When β-Al1.5In0.5O3/β-Ga2O3 on β-Ga2O3(−201) is calculated with a dielectric-dependent hybrid + spin-orbit coupling (remark: this method failed a lab check: barrier for holes), the VBO (β-Al$_{1.5}$In$_{0.5}$O$_3$ − β-Ga$_2$O$_3$) is -0.0474 eV.

When GeSb$_6$Zr$_{10}$ (space group P-31m) is calculated with r²SCAN, the Zr 4d partial density of states at the Fermi level per eV per Zr atom is 0.86, the Ge 4s partial density of states at the Fermi level per eV per Ge atom is 0.012, the Ge 4p partial density of states at the Fermi level per eV per Ge atom is 0.045, the Sb 5s partial density of states at the Fermi level per eV per Sb atom is 0.009 and the Sb 5p partial density of states at the Fermi level per eV per Sb atom is 0.092.

When Cu$_2$Si (space group Fm-3m) is calculated with PET-OMat-S (machine-learned potential), the lowest optical-branch frequency at the BZ center (negative for an imaginary mode) is 160.1 cm⁻¹.

When CaAl2Si2-type As$_2$BaMg$_2$ (space group P-3m1) is calculated with r²SCAN, the crystal density is 4.10 g/cm³ and the decomposition energy (negative if stable) is -120 meV per atom.

When Cu$_2$InLa$_2$Rh$_5$ (space group P4/mbm) is calculated with r²SCAN, the imaginary part of the interband dielectric function at 0.5 eV is 72, the imaginary part of the interband dielectric function at 0.75 eV is 56, the imaginary part of the interband dielectric function at 1 eV is 40, the imaginary part of the interband dielectric function at 1.25 eV is 33, the imaginary part of the interband dielectric function at 1.5 eV is 28 and the imaginary part of the interband dielectric function at 2 eV is 18.

When Ag$_2$BaCaF$_2$Te$_2$ (space group P4mm) (1 GPa) is calculated with r²SCAN, the cell volume per atom is 23 Å3/atom.

When a C dopant on an O site in DyFO (space group R-3m) is calculated with HSE06 (remark: further charges may be stable; 4f levels left out), the E(4+/2+) - E$_{VBM}$ is 2.85 eV, the E$_{CBM}$ - E(4+/2+) is 3.82 eV, the E(2+/+) - E$_{VBM}$ is 3.23 eV, the E$_{CBM}$ - E(2+/+) is 3.44 eV, the E(+/0) - E$_{VBM}$ is 3.52 eV and the E$_{CBM}$ - E(+/0) is 3.14 eV.

We ran r²SCAN+rVV10 on AsMnSe$_4$ (space group C2/m) (temp. 300 K) and found that its cubic anharmonicity of the forces at classical thermal amplitudes as a percentage of the harmonic term is 19, its percentage contribution of four-phonon processes to the scattering of heat-carrying phonons is 6 and its percentage of lattice thermal conductivity from wave-like tunnelling is 1.